Task: estimate the r2SCAN+rVV10 result for Rb2Cu2ThSe4 (space group C2/m).
Answer: electron effective mass m_e* along the b direction 0.55 m_0, electron effective mass along the c axis 0.58 m_0 and effective electron mass along a* 7.1 m_0

Task: estimate the DFT (r2SCAN) result for La2NH3 (space group C2/m).
Answer: electron effective mass along the c axis 0.58 m_0, electron effective mass m_e* along the b direction 1.7 m_0 and effective electron mass along a* 1.8 m_0